Calculated properties

Calculations on Ti4Ru2NiAl9 (P4mm) (+3% uniaxial strain along [001]) with hybrid DFT (HSE06) yield a calculated Eg of 0.0 eV.
Calculations on ordered In0.4Ga0.6P (Cm, No. 8) ([010] axis strained by +2.4%, remaining dimensions unchanged) with hybrid DFT (HSE06) yield a calculated Eg of 1.8 eV. Measurements on In0.4Ga0.6P (alloy, F-43m) find an optical gap of 1.85 eV (continuous film 3-3.5 nm thick on GaP(111), made by In ion implantation and annealing, optical absorption edge extrapolation).
With hybrid DFT (HSE06), we obtain for NaFeMo2O8 (C2/c, No. 15) a calculated Eg of 3.8 eV.
Calculations on ordered HfTe0.25Se0.75 (I4mm, No. 107) with r²SCAN+D3(BJ) yield a calculated Eg of 0.0 eV.